Simulation summary

We ran DFT (r2SCAN) on Co₂NiZn (P4mm) and found that its energy above hull is 88 meV/atom, its cohesive energy is 3.93 eV/atom, its states at Fermi level is 0.62 per eV per atom, its unenhanced Sommerfeld coefficient is 5.80 mJ/(mol K²) and its density is 8.91 g/cm³.

When 35.4In₂O₃–18.5Ga₂O₃–30.8ZnO–15.4SnO₂ glass (mol%) is calculated with r2SCAN+rVV10 (remark: a learned potential made the glass), the vibrational entropy at 300 K is 2.61 k_B per atom and the zero-point energy is 63.2 meV/atom.

When 45.1TiO₂–22La₂O₃–32.9HfO₂ glass (mol%) is calculated with r2SCAN+rVV10 (remark: a learned potential made the glass), the vibrational entropy at 300 K is 2.51 k_B per atom and the zero-point energy is 64.9 meV/atom.

We ran PBEsol+DMFT on Ca₂Ni₃As (R3̄m) and found that its electronic heat capacity coefficient γ is 8.316 mJ/(mol K²).

We ran DFT (r2SCAN) on Ba₂ErCu₃O₆ (P4/mmm) and found that its vibrational entropy (50 K) is 31 J/(mol K), its vibrational entropy (100 K) is 101 J/(mol K), its vibrational entropy (200 K) is 226 J/(mol K), its vibrational entropy (298 K) is 320 J/(mol K), its vibrational entropy (600 K) is 511 J/(mol K) and its vibrational entropy (1000 K) is 660 J/(mol K).

We ran PBEsol+DMFT on CoCuAs (F4̄3m) and found that its electronic heat capacity coefficient γ is 10.521 mJ/(mol K²).

We ran DFT (r2SCAN) on ε-silver vanadium oxide (Ag2V4O11) (C2/m) and found that its vibrational entropy (50 K) is 37 J/(mol K), its vibrational entropy (100 K) is 109 J/(mol K), its vibrational entropy (200 K) is 250 J/(mol K), its vibrational entropy (298 K) is 367 J/(mol K), its vibrational entropy (600 K) is 617 J/(mol K) and its vibrational entropy (1000 K) is 821 J/(mol K).

When Zr3CrO (Cmcm) is calculated with PBEsol+DMFT, the electronic heat capacity coefficient γ is 13.560 mJ/(mol K²).

We ran PBEsol+DMFT on VZrPtS₆ (P3m1) and found that its electronic heat capacity coefficient γ is 40.860 mJ/(mol K²).

We ran DFT (r2SCAN) on Zr₃CoNiCuAl₃ (P6̄) and found that its energy above hull is 0.0 meV/atom, its cohesive energy is 5.15 eV/atom, its states at Fermi level is 0.26 per eV per atom, its unenhanced Sommerfeld coefficient is 5.40 mJ/(mol K²) and its density is 6.18 g/cm³.

When Ca₂ZrS₄ (Pbam) is calculated with DFT (r2SCAN), the vibrational entropy (50 K) is 17.5 J/(mol K), the vibrational entropy (100 K) is 60.9 J/(mol K), the vibrational entropy (200 K) is 144.9 J/(mol K), the vibrational entropy (298 K) is 205.8 J/(mol K), the vibrational entropy (600 K) is 322.7 J/(mol K) and the vibrational entropy (1000 K) is 410.2 J/(mol K).

When HfPt₁₂Sn₃ (P4/mmm) is calculated with DFT (r2SCAN), the energy above hull is 0.0 meV/atom, the cohesive energy is 5.86 eV/atom, the states at Fermi level is 0.26 per eV per atom, the unenhanced Sommerfeld coefficient is 9.9 mJ/(mol K²), the density is 18.36 g/cm³ and the formation energy with spin-orbit coupling is -0.551 eV/atom.

We ran DFT (r2SCAN) on La₂Pd₄Pt₂B (I4/mmm) and found that its energy above hull is 6 meV/atom, its cohesive energy is 5.50 eV/atom, its states at Fermi level is 0.48 per eV per atom, its unenhanced Sommerfeld coefficient is 10.17 mJ/(mol K²), its density is 11.61 g/cm³ and its formation energy with spin-orbit coupling is -0.839 eV/atom.

We ran PBEsol+DMFT on ScRu₃Sn₂ (P3̄m1) and found that its electronic heat capacity coefficient γ is 4.800 mJ/(mol K²).

We ran PBEsol+DMFT on VCrMnGe (F4̄3m) (-2.4% uniaxial strain along [110]) and found that its electronic heat capacity coefficient γ is 17.560 mJ/(mol K²).

We ran PBEsol+DMFT on VPd3 (Pm-3m) (-0.5% biaxial strain in the (001) plane) and found that its electronic heat capacity coefficient γ is 72.16 mJ/(mol K²).

We ran DFT (r2SCAN) on amorphous Fe56Nb16Si16Ta12 (remark: a learned potential made the glass) and found that its vibrational entropy at 300 K is 3.56 k_B per atom and its zero-point energy is 37.8 meV/atom.

When MgScSbO₅ (Cmc2₁) is calculated with PET-MAD, harmonic, on a structure that the potential relaxed and DFT didn't, the ratio of the lowest phonon gap's upper edge to its lower (1 if there is no gap) by a learned potential is 1.06, the zero-point energy by a learned potential is 72.4 meV per atom and the vibrational entropy at 298 K by a learned potential is 135.2 J/(mol K).

When MgNi₃Sn₂ (P6/mmm) is calculated with DFT (r2SCAN), the energy above hull is 234 meV/atom, the cohesive energy is 3.72 eV/atom, the states at Fermi level is 0.65 per eV per atom, the unenhanced Sommerfeld coefficient is 9.24 mJ/(mol K²), the density is 7.25 g/cm³ and the formation energy with spin-orbit coupling is -0.017 eV/atom.

We ran DFT (r2SCAN) on Mg₂Pd₈Bi (C2/m) and found that its energy above hull is 26 meV/atom, its cohesive energy is 3.91 eV/atom, its states at Fermi level is 0.35 per eV per atom, its unenhanced Sommerfeld coefficient is 8.9 mJ/(mol K²), its density is 10.46 g/cm³ and its formation energy with spin-orbit coupling is -0.384 eV/atom.

When Ni2NbSn (Fm-3m) is calculated with PBEsol+DMFT at 600 K with a fixed double counting, paramagnetic, the paramagnet's gap by DMFT is 0.0 eV, the mass enhancement by DMFT is 1.20, the electronic heat capacity coefficient γ by DMFT, per formula unit is 5.9 mJ/(mol K²), the largest instantaneous local moment along one axis by DMFT is 1.72 μB and the paramagnet's largest lasting local moment along one axis by DMFT is 0.10 μB. Experiment gives it a band gap of 0 eV (Heusler, a metal, no gap) and a Sommerfeld coefficient of 5.16 mJ/(mol K²) (Heusler).

We ran r2SCAN+rVV10 on AuAlTe2 (Ibam) and found that its vibrational entropy (50 K) is 42.0 J/(mol K), its vibrational entropy (100 K) is 82.8 J/(mol K), its vibrational entropy (200 K) is 138.4 J/(mol K), its vibrational entropy (298 K) is 175.2 J/(mol K), its vibrational entropy (600 K) is 242.8 J/(mol K) and its vibrational entropy (1000 K) is 293.2 J/(mol K).

When Cu7S4 (Pnma) is calculated with DFT (r2SCAN), the energy above hull is 6 meV/atom, the cohesive energy is 3.79 eV/atom, the states at Fermi level is 0.39 per eV per atom, the unenhanced Sommerfeld coefficient is 10.1 mJ/(mol K²) and the density is 5.70 g/cm³. As measured, it has a density of 5.68 g/cm³ (anilite, X-ray density).

We ran PBEsol+DMFT on CaCoGe (P4/nmm) (at 3 GPa) and found that its electronic heat capacity coefficient γ is 5.997 mJ/(mol K²).